Calculated properties

r2SCAN+U predicts that La2MnTiO6 (P21/c) has an average self-force constant of La of 178 N/m, an average self-force constant of Mn of 151 N/m, an average self-force constant of Ti of 322 N/m and an average self-force constant of O of 153 N/m.
r2SCAN gives KMnAs (P4/nmm, No. 129) a mean-field ordering temperature of 1090 K, a Curie-Weiss temperature θ$_{CW}$ of -1900 K, a magnon bandwidth of 122 meV and a minimum magnon velocity v$_{min}$ of 6.4 km/s.
r2SCAN gives Ag$_2$Pd$_{14}$Te$_9$ (I4/m, No. 87) a bulk elastic modulus of 104 GPa.
r2SCAN+rVV10 gives C$_{13}$H$_{14}$N$_2$O$_3$ (P-1, No. 2) an average Bader charge of C of 0.38 e, an average Bader charge of H of 0.09 e, an average Bader charge of O of -1.18 e and an average Bader charge of N of -1.34 e.